Crystal, Symmetry, Functional, Result
ordered YTe0.5Se0.5, P63/mmc, r2SCAN+rVV10, mean Bader basin volume (Y) 16.6 Å³; mean Bader basin volume (Te) 39.6 Å³; mean Bader basin volume (Se) 31.7 Å³
Sn4Ag4Pr3, Immm, r2SCAN, mean Bader basin volume (Pr) 22.8 Å³; mean Bader basin volume (Ag) 22.0 Å³; mean Bader basin volume (Sn) 28.7 Å³
CuInMo2O8, C2/c, r2SCAN, mean Bader basin volume (Cu) 9.8 Å³; mean Bader basin volume (In) 11.5 Å³; mean Bader basin volume (Mo) 8.9 Å³; mean Bader basin volume (O) 12.2 Å³
Nb2CoPd, P4/mmm, r2SCAN, mean Bader basin volume (Nb) 14.4 Å³; mean Bader basin volume (Co) 14.0 Å³; mean Bader basin volume (Pd) 18.1 Å³
Np2Rb5Cl12, P-1, r2SCAN+U, mean Bader basin volume (Rb) 28.1 Å³; mean Bader basin volume (Np) 19.3 Å³; mean Bader basin volume (Cl) 32.2 Å³
Li4GaRh3O8, R-3m, r2SCAN, mean Bader basin volume (Li) 3.0 Å³; mean Bader basin volume (Ga) 7.0 Å³; mean Bader basin volume (Rh) 11.7 Å³; mean Bader basin volume (O) 11.8 Å³
GaRb2CsO3, C2/m, r2SCAN, mean Bader basin volume (Cs) 32.9 Å³; mean Bader basin volume (Rb) 25.5 Å³; mean Bader basin volume (Ga) 9.8 Å³; mean Bader basin volume (O) 18.1 Å³
Mn3VSb2(PO4)6, R3, r2SCAN+U, mean Bader basin volume (Mn) 9.2 Å³; mean Bader basin volume (V) 6.8 Å³; mean Bader basin volume (Sb) 20.5 Å³; mean Bader basin volume (P) 2.8 Å³; mean Bader basin volume (O) 15.6 Å³
C14H13N3OS, P-1, r2SCAN+rVV10, mean Bader basin volume (C) 9.9 Å³; mean Bader basin volume (H) 5.8 Å³; mean Bader basin volume (O) 17.0 Å³; mean Bader basin volume (N) 14.0 Å³; mean Bader basin volume (S) 31.8 Å³
CoLiRbI4, P21/m, r2SCAN+U+rVV10, mean Bader basin volume (Rb) 30.9 Å³; mean Bader basin volume (Li) 4.4 Å³; mean Bader basin volume (Co) 15.1 Å³; mean Bader basin volume (I) 52.0 Å³
AlPd6Mn, P4/mmm, r2SCAN, mean Bader basin volume (Mn) 10.9 Å³; mean Bader basin volume (Pd) 16.5 Å³; mean Bader basin volume (Al) 7.1 Å³
lithium iron(III) diphosphate (LiFeP2O7), P21, r2SCAN+U, mean Bader basin volume (Li) 3.5 Å³; mean Bader basin volume (Fe) 7.5 Å³; mean Bader basin volume (P) 2.8 Å³; mean Bader basin volume (O) 15.9 Å³